Simulation summary

PbSiO3 (Pm-3m); AFQMC; cohesive energy 5.255 eV atom⁻¹
monoclinic Zn2STe (C2); AFQMC; cohesive energy 2.772 eV atom⁻¹
monoclinic Na3Ba2NpSe6 (C2/m); r2SCAN+rVV10; cohesive energy 4.09 eV atom⁻¹; D_calc 4.98 g/cm³; formation enthalpy with spin-orbit coupling -1.680 eV atom⁻¹
rhombohedral Ba4Te3 (R-3m); r2SCAN+rVV10; cohesive energy 4.10 eV atom⁻¹; D_calc 4.59 g/cm³; formation enthalpy with spin-orbit coupling -1.753 eV atom⁻¹
57R-SiC (R3m); DFT-r2SCAN; cohesive energy 6.44 eV atom⁻¹; D_calc 3.22 g/cm³; vs experimental value: SiC (6H, P63mc): density 3.21 g/cm³ (calculated from cell, X-ray); SiC (phase not stated): cohesive energy 1227 kJ/mol (0 K)
rhombohedral Ba2CuGa (R3m); r2SCAN+rVV10; cohesive energy 3.14 eV atom⁻¹; D_calc 4.47 g/cm³
monoclinic Li2Cu2PuS4 (C2/m); DFT-r2SCAN; cohesive energy 4.08 eV atom⁻¹; D_calc 5.10 g/cm³; formation enthalpy with spin-orbit coupling -1.198 eV atom⁻¹
monoclinic CsU2S4 (P2/m); r2SCAN+rVV10; cohesive energy 5.37 eV atom⁻¹; D_calc 5.22 g/cm³; formation enthalpy with spin-orbit coupling -1.778 eV atom⁻¹